r²SCAN run on Ga4Mn2Ti (No. 139) finished: average Bader charge of Ti = 1.23 e, average Bader charge of Mn = 0.30 e, average Bader charge of Ga = -0.46 e
r²SCAN run on ScZrGaAl (P2/m) finished: average Bader charge of Sc = 1.27 e, average Bader charge of Zr = 0.86 e, average Bader charge of Ga = -1.23 e, average Bader charge of Al = -0.89 e
r²SCAN run on Ir3RuFe (No. 12) finished: average Bader charge of Fe = 0.62 e, average Bader charge of Ru = 0.27 e, average Bader charge of Ir = -0.30 e
r²SCAN run on Ca4Ba5 (No. 139) finished: average Bader charge of Ba = 0.43 e, average Bader charge of Ca = -0.54 e